Ni3InGe2 (space group P6/mmm)
functional: DFT-r2SCAN
volume of the conventional unit cell (Z = 1): 88.26 Å³
volume per atom: 14.71 Å³

NdMn2Cu3Pb (space group Pnma)
functional: DFT-PBE
volume of the conventional unit cell (Z = 4): 491.7 Å³
volume per atom: 17.56 Å³

Cs2RbCdI4Cl (space group I4/mcm)
functional: r2SCAN+rVV10
volume of the conventional unit cell (36 atoms): 1535 Å³
volume per atom: 42.64 Å³

InAl3P3As (space group P3m1)
functional: DFT-PBEsol
volume of the conventional unit cell (8 atoms): 177.7 Å³
volume per atom: 22.21 Å³

GaNbCGe (space group P3m1)
functional: DFT-PBE
volume of the conventional unit cell: 140.0 Å³
number of formula units Z: 2
volume per atom: 17.50 Å³

NiGeSb (space group R-3m)
functional: DFT-r2SCAN
volume of the conventional unit cell (hexagonal axes): 356.6 Å³
number of atoms in the cell: 18

RbAu3Te2 (space group P-3m1)
functional: r2SCAN+rVV10
volume of the conventional unit cell (Z = 1): 191.7 Å³

Hf4Al3 (space group P6/mmm)
functional: r2SCAN+rVV10
volume of the conventional unit cell: 132.3 Å³
number of formula units Z: 1

GaAlAsSb (space group R3m)
functional: DFT-PBEsol
volume of the conventional unit cell (hexagonal axes, 12 atoms): 308.2 Å³

hexagonal chromium disilicide
functional: DFT-PBEsol
volume of the conventional unit cell: 104.3 Å³
number of formula units Z: 3
volume per atom: 11.59 Å³

La4Cu6MnS10 (space group P-1)
functional: DFT-r2SCAN
volume of the conventional unit cell (Z = 1): 406.8 Å³

Pb3Se2Te (space group Immm)
functional: DFT-r2SCAN
volume of the conventional unit cell: 375.4 Å³
number of atoms in the cell: 12

ordered Si0.5Sn0.5 (space group Amm2)
functional: MS1
volume of the conventional unit cell (16 atoms): 433.9 Å³

NbW (space group Fd-3m)
functional: DFT (LDA)
volume of the conventional unit cell (Z = 8): 256.5 Å³

SrNi7Co6O18 (space group P-1)
functional: r2SCAN+U
volume of the conventional unit cell (32 atoms): 309.8 Å³
volume per atom: 9.680 Å³

Ta3Ru (space group Pm-3n)
functional: DFT-PBEsol
volume of the conventional unit cell (Z = 2): 133.3 Å³
volume per atom: 16.66 Å³

PtPdSi (space group I-4m2)
functional: MACE-MPA-0 (machine-learned potential)
remark: doubtful
volume of the conventional unit cell: 93.80 Å³
number of formula units Z: 2

InHgAsS3 (space group Cc)
functional: DFT-PBE
volume of the conventional unit cell (Z = 4): 637.4 Å³

SnF3 (space group Fm-3m)
functional: DFT-r2SCAN
volume of the conventional unit cell (Z = 8): 659.2 Å³

YMgRh2Ge2 (space group P-3m1)
functional: BEEF-vdW
volume of the conventional unit cell (Z = 1): 107.1 Å³

LiCo2S4 (space group Fd-3m)
functional: DFT-r2SCAN
volume of the conventional unit cell (56 atoms): 875.3 Å³
volume per atom: 15.63 Å³

chalcopyrite AgGaSe2 (space group I-42d)
functional: PET-OMAD-S (machine-learned potential)
volume of the conventional unit cell: 388.8 Å³
number of atoms in the cell: 16

Mg5CrNi2O8 (space group P4/mmm)
functional: DFT-r2SCAN
volume of the conventional unit cell (Z = 1): 149.5 Å³
volume per atom: 9.344 Å³

Cd6S2SeTe3 (space group P3m1)
functional: SevenNet-l3i5 (machine-learned potential)
volume of the conventional unit cell: 381.1 Å³
number of atoms in the cell: 12
volume per atom: 31.75 Å³

ScCl3 (space group Pmmn)
functional: r2SCAN+D3(BJ)
volume of the conventional unit cell: 200.5 Å³
number of atoms in the cell: 8

SnZr2GeO8 (space group P-4m2)
functional: DFT-PBEsol
volume of the conventional unit cell: 131.8 Å³
number of atoms in the cell: 12

Te2O5 (ditellurium pentoxide) (space group P2_1)
functional: DFT-r2SCAN
volume of the conventional unit cell: 199.5 Å³
number of atoms in the cell: 14

InAlO3 (space group C2/m)
functional: SevenNet-0 (machine-learned potential)
volume of the conventional unit cell (20 atoms): 244.5 Å³

LuScTa2Se8 (space group Cm)
functional: DFT-PBE
volume of the conventional unit cell (24 atoms): 663.2 Å³
volume per atom: 27.63 Å³

ScSb3Te6 (space group R-3m)
functional: r2SCAN+rVV10
volume of the conventional unit cell (hexagonal axes): 1943 Å³
number of atoms in the cell: 60

1T-HfS2 (space group P-3m1)
functional: rev-vdW-DF2
volume of the conventional unit cell: 66.69 Å³
number of atoms in the cell: 3
volume per atom: 22.23 Å³

MgSnS2 (space group Pmmm)
functional: DFT-PBEsol
volume of the conventional unit cell (Z = 3): 249.9 Å³